The (110) facet of SnSc3B in Pm-3m was studied in DFT (r2SCAN), where its γ_surf equals 1.6 J/m2. Within r²SCAN + spin-orbit coupling, chalcopyrite BeSiAs2 is found to have a ratio of electrical conductivity to relaxation time at 600 K without doping of 5.1e-05 ×10¹⁸ per Ω m s and a ratio of electrical conductivity to relaxation time at 900 K without doping of 0.0056 ×10¹⁸ per Ω m s. Al2S3 in Cmc21 was studied in r²SCAN+rVV10, where its bulk modulus equals 45 GPa. Cu4CaSr in Immm was studied in DFT (r2SCAN), where its bulk modulus equals 55 GPa. Ga4Pt4La3 in Immm was studied in DFT (r2SCAN), where its EFG V_zz (Ga) equals 5.54 ×10²¹ V/m², its EFG asymmetry parameter η at the Ga site equals 0.49, its magnitude of the Ga quadrupole coupling constant equals 22.9 MHz and its frequency of the uppermost Ga NQR line equals 11.9 MHz. Pt2Ir in I4/mmm was studied in DFT (r2SCAN), where its heat of formation equals 0.1 eV/atom. Within r²SCAN+SOC, a neutral Sb-site vacancy (VSb) in ScCaSb in P4/nmm (24-atom supercell) is found to have a density of states within about 0.4 eV of the Fermi energy of 0.814 states/eV per atom. cubic Nb(110) grown on hexagonal BN(0001) was studied in r²SCAN+rVV10 (remark: this method failed a lab check: work of separation), where its work of separation equals 0.49 J/m2. RuSr2IO6 in R-3 was studied in DFT (r2SCAN) (remark: the magnetic order is undecided), where its net spin moment equals 0.1 μB/atom. Within hybrid DFT (HSE06), CdZnGe2N4 in Pc is found to have an average distance between Zn and its 4 nearest neighbours of 2.076 Å and an average distance between Cd and its 4 nearest neighbours of 2.240 Å. Within DFT (r2SCAN), MnAg4Au4 in I4/mmm is found to have a minimum manganese–gold bond distance d_min of 2.82 Å and a distance between nearest silver atoms of 2.84 Å. A neutral Br vacancy (next to 2 Ge and 1 Pb) in a sheet of PbGe2Br6 (27-atom cell) was studied in hybrid DFT (HSE06), where its E_vac − E_VBM equals 5.1 eV. Within MACE-MPA-0 (machine-learned potential), Sc5AsS4 in Immm is found to have a bulk modulus of 99 GPa. Zn2GeSiN4 in P21 was studied in DFT (r2SCAN), where its occupation n_3p per Si atom equals 1.1, its occupied Si 3p band center relative to the valence band maximum equals -4.66 eV, its occupation n_2p per N atom equals 4.6 and its occupied N 2p band center relative to the valence band maximum equals -3.03 eV. Within r²SCAN+rVV10, Ca3TeS2 in P-3m1 (at 300 K) is found to have a κ_L along a of 7.1 W/m·K, a lattice thermal conductivity along the b axis of 7.1 W/m·K and a c-axis phonon thermal conductivity k_ph of 5.6 W/m·K. Within DFT (r2SCAN), SrLaAu2Ge2 in Imm2 is found to have an elastic shear modulus of 30.9 GPa, an E-modulus of 80.9 GPa, a Poisson coefficient of 0.31, a crystallographic density D_x of 8.62 g cm⁻³, a modulus of hydrostatic compression of 64.8 GPa and an elastic anisotropy index Aᵁ of 0.96. Within DFT (r2SCAN), Ba3Y2F12 in P4/mbm is found to have a valence-band separation E_v1 − E_v2 of 0.00 eV. Within DFT (r2SCAN), OsGdSr2O6 in P21/c is found to have a minimum osmium–oxygen bond distance d_min of 1.97 Å, a minimum gadolinium–oxygen bond distance d_min of 2.26 Å and a minimum strontium–oxygen bond distance d_min of 2.53 Å. LiLuS2 in R-3m (-4.5% biaxial strain in the (0001) plane, other dimensions held) was studied in HSE06+BSE (remark: doubtful), where its binding energy E_b of the lowest-energy direct exciton equals 0.410 eV, its optical gap (lowest bright exciton) equals 3.371 eV and its refractive index at 589 nm including excitonic effects equals 2.759. Within r²SCAN+rVV10, CdI2-type GeI2 is found to have a magnitude of the I quadrupole coupling constant of 17.4 MHz and a frequency of the uppermost I NQR line of 5.22 MHz. Within DFT (r2SCAN), PtHo2 in Pnma is found to have a volume-normalized absorption cross section of a small nanosphere in water (400–700 nm) of 21 μm²/μm³ and a volume-normalized absorption cross section of a small nanosphere in water (700–1350 nm) of 7.5 μm²/μm³. Al0.75Ga0.25As0.5625Sb0.4375/GaAs0.4375Sb0.5625 on InP(001) was studied in HSE06 + spin-orbit coupling, where its band offset CBM(GaAs0.4375Sb0.5625) − CBM(Al0.75Ga0.25As0.5625Sb0.4375) equals -0.401 eV, its band offset VBM(Al0.75Ga0.25As0.5625Sb0.4375) − VBM(GaAs0.4375Sb0.5625) equals -0.450 eV, its calculated bandgap of Al0.75Ga0.25As0.5625Sb0.4375 equals 1.54 eV and its calculated bandgap of GaAs0.4375Sb0.5625 equals 0.693 eV. Within DFT (r2SCAN), Pb4SiO4Br4 in P21/c is found to have a ΔE_hull of 0.0 meV/atom, a cohesive energy of the solid of 4.14 eV/atom, a crystallographic density D_x of 6.57 g cm⁻³ and a formation energy per atom including spin-orbit coupling of -1.538 eV/atom. Within r²SCAN+U, FeZn2TeO6 in P1 is found to have a net spin moment of 0.0 μB/atom.